Calculated properties

- CuPdSbS3 (space group P2_12_12_1, no. 19), Gd at the Pd position: HSE06 (remark: further charges may be stable; 4f levels left out) trap level Et − Ev (+1/0) 1.33 eV, donor ionization energy (+1/0) 0.02 eV
- CdAl4As4Se (space group R3m), Li on Cd's site: r2SCAN with HSE06 band edges (remark: further charges may be stable) acceptor ionization energy (0/-1) 0.38 eV, trap depth Ec − Et (0/-1) 1.86 eV
- α-quartz SiO2 (space group P3_221, no. 154), Ge at the Si position: PBE0 acceptor ionization energy (0/-1) 7.60 eV
- α-TeO2 (space group P4_12_12, no. 92), Sn at the Te position: r2SCAN with HSE06 band edges (remark: further charges may be stable) acceptor ionization energy (0/-1) 2.26 eV, trap depth Ec − Et (0/-1) 1.90 eV, trap level Et − Ev (-1/-2) 2.34 eV, trap depth Ec − Et (-1/-2) 1.81 eV
- alpha-NdB3O6, Mg at the Nd position: DD-RSH-CAM (remark: further charges may be stable; 4f levels left out) acceptor ionization energy (0/-1) 2.48 eV, trap depth Ec − Et (0/-1) 7.10 eV
- alpha-CaAlF5 (space group C2/c), F vacancy, site 8f at 0.22 0.02 0.61: DD-RSH-CAM trap level Et − Ev (+1/0) 10.78 eV, donor ionization energy (+1/0) 3.59 eV, acceptor ionization energy (0/-1) 11.64 eV, trap depth Ec − Et (0/-1) 2.73 eV
- AgGa2AsSe2 (space group I-4m2), F on Se's site: r2SCAN+rVV10 with HSE06 band edges trap level Et − Ev (+1/-1) 0.41 eV, trap depth Ec − Et (+1/-1) 0.50 eV
- TiO2(B) (space group C2/m), interstitial O: r2SCAN with HSE06 band edges trap level Et − Ev (0/-2) 2.79 eV, trap depth Ec − Et (0/-2) 1.58 eV